[DFT (r2SCAN)] sodium molybdate (space group No. 122): total magnetic moment per formula unit = 0.00 μB
[DFT (r2SCAN)] Ti2CuHg (space group P4mm): magnetic moment = 0.10 μB/formula unit
[PBE+U] CrAg2SiO5 (space group No. 129) (remark: another spin order may be lower): magnetic moment per formula unit = 2.02 μB
[DFT (r2SCAN)] VYSi (space group No. 62): magnetic moment = 0.00 μB per formula unit
[DFT (r2SCAN)] CsZn4SbP2 (space group R-3m): magnetic moment = 0.00 μB per formula unit
[MS-B86bl] Cu2Fe2Co (space group No. 10) (remark: another spin order may be lower): net moment per formula unit = 7.29 μB
[DFT (PBEsol)] IrFe6Nb (space group No. 123) (remark: another spin order may be lower): total spin moment per formula unit = 13.47 μB
[DFT (PBEsol)] CrTi4N5 (space group No. 87) (remark: other calculations of this phase find no net moment): magnetic moment per formula unit = 1.51 μB
[r²SCAN+rVV10] BiCsCl6 (space group No. 166): magnetic moment = 0.00 μB per formula unit
[r²SCANh] Bi2Mg2Ca (space group No. 164): net moment = 0.00 μB/formula unit
[DFT (LDA)] Al4NiCo2Ir (space group No. 166) (remark: other calculations of this phase find no net moment): magnetic moment = 0.84 μB per formula unit
[r²SCAN+U] BaNiO2 (space group P3121): net magnetic moment = 2.0 μB per formula unit
[DFT (r2SCAN)] IrCrHf2 (space group No. 225): magnetic moment per formula unit = 0.89 μB
[r²SCAN+rVV10] Hf3CaS6 (space group No. 12): net magnetic moment = 0.00 μB per formula unit
[DFT (r2SCAN)] In3YLa5 (space group No. 193): magnetic moment = 2.16 μB/formula unit
[DFT (PBEsol)] Cd2Ni6B (space group No. 225): magnetic moment per formula unit = 0.00 μB